orthorhombic LaNiO$_3$ (space group No. 62) by r2SCAN -> magnetisation 0.21 T, spin polarisation at Fermi level 100 %
cubic ScIr$_2$Ga (space group No. 225), +2% (110) biaxial strain by SCAN+rVV10 -> density of states within about 0.2 eV of the Fermi level 0.117 states/eV per atom, energy relative to the unstrained cell 14.11 meV/atom, mean in-plane stress, positive in tension 7.591 GPa